Compound & Symmetry & Method & Result \\
\hline
CsGdTe₂ & R3̄m, No. 166 & r2SCAN+rVV10 & volume of the unit cell (hexagonal axes, Z = 3) 474.5 Å³ \\
Y₈CTe₃S₃ & R3̄m, No. 166 & r2SCAN+rVV10 & volume of the unit cell (hexagonal axes) 1144 Å³; number of atoms in the cell 45 \\
ordered LuFe₂Sn₀.₅Ge₀.₅Si & Amm2, No. 38 & r2SCAN meta-GGA & volume of the unit cell 332.2 Å³; number of atoms in the cell 20; volume per atom 16.61 Å³ \\
tetragonal PbTiO3 & P4mm & AM05 & volume of the unit cell (5 atoms) 66.55 Å³ \\
RuSe2 & P-3m1 & PBE+D3(BJ) & volume of the unit cell 56.28 Å³; number of formula units Z 1 \\
BaHgPb & P6₃/mmc, No. 194 & r2SCAN+rVV10 & volume of the unit cell 206.6 Å³; number of formula units Z 2 \\
Ge₂SiC & P4̄m2, No. 115 & r2SCAN meta-GGA & volume of the unit cell 65.59 Å³; number of formula units Z 1 \\
SmPdGa3 & I4mm & DFT (PBE) & volume of the unit cell (10 atoms) 196.0 Å³ \\
Ba₁₅CdHf₄Ti₁₂O₄₈ & Cm, No. 8 & HSE06 hybrid DFT & volume of the unit cell (160 atoms) 2123 Å³; volume per atom 13.27 Å³ \\
EuVO₃Cl & P2₁/c, No. 14 & r2SCAN meta-GGA & volume of the unit cell 356.9 Å³; number of formula units Z 4; volume per atom 14.87 Å³ \\
Zr₆PdBi₂ & P6̄2m, No. 189 & r2SCAN meta-GGA & volume of the unit cell (Z = 1) 204.8 Å³ \\
Cd₄S₂SeTe & Amm2, No. 38 & Stillinger-Weber (force field) & volume of the unit cell 442.5 Å³; number of formula units Z 2 \\
PdMgF₆ & R3̄, No. 148 & PET-OMAD-S (machine-learned potential) & volume of the unit cell (hexagonal axes, 24 atoms) 294.7 Å³ \\
ordered HgS₀.₅Se₀.₅ & P4̄m2, No. 115 & DFT (PBEsol) & volume of the unit cell 108.6 Å³; number of atoms in the cell 4 \\
GeAs₂S₂Te₂ & Cm, No. 8 & r2SCAN meta-GGA & volume of the unit cell (Z = 4) 785.0 Å³ \\
Hg₂Nb₂O₇ pyrochlore & - & r2SCAN meta-GGA & volume of the unit cell 1152 Å³; number of formula units Z 8 \\
SrPd₂In & P6₃/mmc, No. 194 & r2SCAN meta-GGA & volume of the unit cell 189.9 Å³; number of formula units Z 2 \\
Ag₄SrP₂ & R3̄m, No. 166 & DFT (PBEsol) & volume of the unit cell (hexagonal axes) 399.9 Å³; number of atoms in the cell 21 \\
Ruddlesden–Popper Cs2CdCl4 & I4/mmm & DFT (PBE) & volume of the unit cell 492.2 Å³; number of formula units Z 2 \\
Al4NAs2Bi & I-4 & DFT (PBEsol) & volume of the unit cell 328.7 Å³; number of atoms in the cell 16; volume per atom 20.55 Å³ \\
Ba3BeN2O & P4/mmm & MACE-MPA-0 (machine-learned potential) & volume of the unit cell 146.4 Å³; number of atoms in the cell 7; volume per atom 20.92 Å³ \\
Ba2SeTe & R-3m & DFT (PBEsol) & volume of the unit cell (hexagonal axes) 459.8 Å³; number of atoms in the cell 12; volume per atom 38.32 Å³ \\
ordered Sr₁.₅Ca₀.₅Zn & P4/mmm, No. 123 & DFT-LDA & volume of the unit cell (6 atoms) 191.4 Å³; volume per atom 31.90 Å³ \\
NiAu₄ & I4/m, No. 87 & MACE-MPA-0 (machine-learned potential) & volume of the unit cell 166.4 Å³; number of formula units Z 2; volume per atom 16.64 Å³ \\